Simulation summary

Task: estimate the PET-MAD-S 1.6+D3(BJ) (machine-learned potential) result for Cd2PbGeP4 in I-4.
Answer: volume per atom 24.3 A^3/atom

Task: estimate the r2SCAN meta-GGA result for CoMnCr2 in F-43m.
Answer: ε_2^inter(3 eV) 27 and ε_2^inter(5 eV) 8.4

Task: estimate the r2SCAN meta-GGA result for Al3AuCo2Zr3 in P-62m.
Answer: Neel temperature 461 K, MFA critical temperature T_c 662 K, magnon band width 363 meV and maximum spin wave speed c_max 100 km s⁻¹

Q: What does r2SCAN+U give for double perovskite MoLa2LiO6?
A: The B_0 is 102 GPa.

Task: estimate the HSE06 hybrid DFT result for In3GaN3As in P3m1.
Answer: ΔE_f 0.10 eV atom⁻¹

Q: What does r2SCAN + SOC give for electrons in PbF2 in Fm-3m?
A: The S (900 K, doping 1e+18 cm⁻³) is -741 uV/K, the S (900 K, doping 1e+19 cm⁻³) is -542 uV/K, the S (900 K, doping 1e+20 cm⁻³) is -345 uV/K and the S (900 K, doping 1e+21 cm⁻³) is -161 uV/K.

Q: What does r2SCAN meta-GGA give for Ti5HfC3 in C2/m?
A: The avg. Bader vol. (Hf) is 17.1 Å³, the avg. Bader vol. (Ti) is 12.1 Å³ and the avg. Bader vol. (C) is 15.3 Å³.

Task: estimate the r2SCAN meta-GGA result for HfRhPdAl in F-43m.
Answer: n(Al 3p) per atom summed over filled states 2.3 and normalized first moment of the occupied Al 3p projected density of states about E_F -3.58 eV

Q: What does HSE12s give for AlMgY2 in P4/mmm?
A: The computed E_g is 0.00 eV.

Task: estimate the r2SCAN+rVV10 result for a 2D sheet of Mo2WO8 in P-3m1 (2-layer).
Answer: cleaving energy 0.59 J m-2

Task: estimate the r2SCAN meta-GGA result for Pb2PdSe2O6Cl2 in P2_1/c.
Answer: volume per atom 18.5 A^3/atom

Task: estimate the r2SCAN+rVV10 result for lithium tetrabromogallate (LiGaBr4) in P2_1/c.
Answer: computed direct band gap 3.98 eV